Simulation summary

formula & space group & system & method & result \\
\hline
Li$_5$AgSb$_2$ & P$\bar{4}$m2 & - & r²SCAN & density 4.50 g/cm³; energy above competing phases 7 meV/atom; cohesive energy 2.60 eV/atom \\
Mn$_4$B$_2$S$_6$O$_{25}$ & P$\bar{3}$ & (10$\bar{1}$0) surface, 2 O termination above O, from the bulk band edges & r²SCAN+U & surface ionization energy 8.8 eV \\